DFT results

With PBEsol, we obtain for Ni5Ge [C2/m] (-1% biaxial strain in the (100) plane) a DOS within ~0.2 eV of E_F of 1.319 states/eV per atom, a near-E_F spin polarization of -18.26 %, a largest atomic spin magnetic moment of 0.140 μ_B, an E_strain of 2.632 meV atom⁻¹ and a mean biaxial stress (tension positive) of -3.855 GPa.
Calculations on zircon-type scandium vanadate with Boltzmann equation in the hybrid HSE06 yield a coherence (tunnelling) conductivity normalised to total κ_L at 300 K (HSE06 + BTE) of 21.84 %, a highest-to-lowest directional ratio of lattice thermal conductivity κ_l at 300 K obtained by solving the BTE with HSE06 of 1.01, a min. principal κ_L (300 K, BTE, HSE06) of 3.49 W m⁻¹ K⁻¹, a mean relative phonon linewidth at 300 K (HSE06) of 4.4 % and an average lattice thermal conductivity at 300 K (HSE06) of 3.52 W m⁻¹ K⁻¹.
Calculations on the In(101) (I4/mmm)/Ta2O5(100) (C2/c) interface with r²SCAN+rVV10 yield a minimum distance across the interface d_min of 2.44 Å and an interfacial dipole of -0.50 eV.
With r2SCAN, we obtain for double perovskite OsMgSr2O6 a logarithmic derivative of the magnetic moment with respect to volume of 0.04 and an incompressibility K of 145 GPa.
With r²SCAN+rVV10, we obtain for the Mo2C(010) (Pbcn)/NiSi2(110) (Fm-3m) interface a work of separation (WoS) of 3.52 J m⁻², a minimum distance across the interface d_min of 1.97 Å and a Φ(film) − Φ(substrate) of -0.268 eV.
Calculations on YRh3P2 [C2/m] with r2SCAN yield an Y 4d contribution to N(E_F) in states per eV per Y atom of 0.21, a Rh 4d contribution to N(E_F) in states per eV per Rh atom of 0.34 and a P 3p contribution to N(E_F) in states per eV per P atom of 0.15.
With r2SCAN, we obtain for Cu2V [I4/mmm] an electronic DOS at the Fermi energy of 0.63 per eV per atom.
With r2SCAN, we obtain for Ir2RhNi [I-4m2] a ρλ product along the least favorable axis of 9.80 ×10⁻¹⁶ Ω m² and a degree of transport spin polarisation of -6 %.
Calculations on USbTe [P4/nmm] with r²SCAN+rVV10 yield an occupied Sb 5p band center relative to the Fermi level of -2.98 eV, a Te 5s electron count per atom (filled states) of 1.6, an occupied Te 5s band center relative to the Fermi level of -11.29 eV, a Te 5p electron count per atom (filled states) of 4.3 and an occupied Te 5p band center relative to the Fermi level of -2.97 eV.
Calculations on Al5Cu5Sc2 [Pmmm] with r2SCAN yield an elastic constant C11 of 252 GPa, an elastic constant C12 of 58.0 GPa, an elastic constant C13 of 69.1 GPa, an elastic constant C22 of 215 GPa, an elastic constant C23 of 60.9 GPa and an elastic constant C33 of 207 GPa.
With r²SCAN shifted to the HSE06 gap, we obtain for MnLaN3 [C2/m] a n(589 nm) at 18° from the a axis of 2.83, a n (λ = 589 nm, E at 12° to c) of 3.25 and a refractive index for 589 nm light polarised parallel to the b-axis of 4.36.
Calculations on CoFe3 [Pmma] with r2SCAN yield a real part of the dielectric function at 633 nm of -2.0 and an imaginary relative permittivity (2nk) at 633 nm of 19.
Calculations on Pd6VNb [P-6m2] with r2SCAN yield an enthalpy of formation of -0.36 eV atom⁻¹.
Calculations on PuCuPb2O8 [C2/m] with r²SCAN shifted to the HSE06 gap yield a refractive index in the long-wavelength limit of 2.48, an ε_inf of 6.16, a n(589 nm) of 2.97, a static electronic birefringence of 0.502, a birefringence (λ = 589 nm) of 1.173 and an E_onset (direct absorption, α = 1/μm) of 2.19 eV.
Calculations on PdPrSi [P21/c] with r2SCAN yield a Pr 5d contribution to N(E_F) in states per eV per Pr atom of 0.49, a Pd 4d contribution to N(E_F) in states per eV per Pd atom of 0.20 and a Si 3p contribution to N(E_F) in states per eV per Si atom of 0.36.
Calculations on the 2D heterostructure Ca(OH)2/PbI2 with r²SCAN+rVV10 yield a binding energy per unit area of 9.06 meV/Å^2, an interlayer separation of 2.55 Å and an interfacial dipole of -0.0648 eV.
With r²SCAN shifted to the HSE06 gap, we obtain for Y3O8Se2Cl [Pnma] a refractive index for 589 nm light polarised parallel to the a-axis of 1.90, a refractive index for 589 nm light polarised parallel to the b-axis of 1.87 and a refractive index at 589 nm for light polarized along c of 1.87.
With r2SCAN, we obtain for Cr2B [C2/m] an elastic constant C46 of -23.5 GPa.
Calculations on sodium scandium diphosphate (NaScP2O7) [P21/c] with r2SCAN yield a G-modulus of 34.6 GPa, a modulus of elasticity of 87.5 GPa, a Poisson's ratio σ of 0.26, a crystal density of 2.84 g/cm^3, an incompressibility K of 60.1 GPa and a universal elastic anisotropy (A_U) of 0.64.
Calculations on Sb at the Te position in zinc-blende cadmium telluride with r²SCAN+rVV10 with HSE06 band edges (remark: further charges may be stable) yield an acceptor ionization energy (0/-) of 0.52 eV and a (0/-) level's depth below the conduction band minimum of 1.05 eV. In experiments on CdTe (F-43m), the defect level above the valence band is 0.262 eV (single crystal, for Sb, acceptor, probably Sb on Te site, temperature-dependent conductivity) and the defect level above the valence band is 0.28 eV (single crystal, for Sb, acceptor, Sb on Te site, Hall effect).
With r2SCAN, we obtain for ZnPdMgSr [R3m] an electronic DOS at the Fermi energy of 0.51 per eV per atom.
Calculations on InSn2VCl8 [P-1] with r²SCAN+U+rVV10 shifted to the HSE06 gap yield a n(589 nm) at 35° from the a axis of 2.09, a RI at 589 nm (vibration direction 37° from b) of 2.20 and a n (λ = 589 nm, E at 16° to c) of 2.28.
Calculations on Sn3Ag2Ba [P6/mmm] with r2SCAN yield a G-modulus of 14.7 GPa, a modulus of elasticity of 40.4 GPa, a Poisson's ratio σ of 0.37, a crystal density of 7.26 g/cm^3, an incompressibility K of 51.5 GPa and a universal elastic anisotropy (A_U) of 0.64.
With r2SCAN, we obtain for AgLa4C [C2/c] a perceptual lightness L* of 77, a CIELAB red-green coordinate a* of -1, a yellowness (b*) of 5 and a C* value in CIELAB color space of 5.
Calculations on Hf3Lu4O12 [P-1] (at 300 K) with r2SCAN yield a phonon frequency at 50% of cumulative κ_lat (grain size 100 nm) of 67 1/cm and a phonon frequency at 90% of cumulative κ_lat (grain size 100 nm) of 196 1/cm.
With r2SCAN, we obtain for AgCuPbGeS3Se [P1] a minimum optical phonon frequency ω_min at the Γ point (imaginary modes negative) of 14.73 1/cm.
Calculations on Al2In2NP3 [Pmm2] (-1.5% uniaxial strain along [010]) with GFN1-xTB (tight binding) yield a minimum optical phonon frequency ω_min at the Γ point (imaginary modes negative) of 53.64 1/cm.
With B3LYP, we obtain for CaB2GeO6 [R-3] a theoretical E_g of 6.71 eV.
With r2SCAN, we obtain for alpha-cobalt [P63/mmc] (at 300 K) (remark: metallic, and in good metals electrons carry most of the heat; the lattice part leaves out scattering by electrons, so may be too high) a κ_ph ∥ a of 25 W m⁻¹ K⁻¹, a κ_ph ∥ b of 25 W m⁻¹ K⁻¹ and a lattice thermal conductivity along the c axis of 21 W m⁻¹ K⁻¹. In the lab, it shows a thermal conductivity of 100 W/(m K) (hcp) and a thermal conductivity of 101 W/(m K) (293 K).
Calculations on Ho4PdGa12 [Im-3m] with r2SCAN yield an atomic volume of 18.2 Å3/atom.
Calculations on melt-quenched amorphous In0.54Sn0.25Zn0.21O1.52 with r²SCAN+rVV10 (remark: a learned potential made the glass) yield a k_min(300 K) in the Cahill-Pohl model of 0.91 W m⁻¹ K⁻¹, a high-temperature k_min from the Cahill model of 1.0 W m⁻¹ K⁻¹, a longitudinal sound velocity of 4.95 km/s and a transverse speed of sound of 2.50 km/s.
With r²SCAN+U, we obtain for NbCe6O12 [R-3] a theoretical full band gap of the gapped spin channel of 4.10 eV.